DFT results

With r²SCAN+rVV10, we obtain for the (20-1) surface of CdCu2GeTeSe3 in Cm (top layer Se, then 2 Cu, from the bulk band edges) a surface ionization energy of 5.5 eV.

With HSE, we obtain for the (010) surface of Bi2CaO4 in Fdd2 (8.9 Å thick film) a surface ionization energy of 5.5 eV.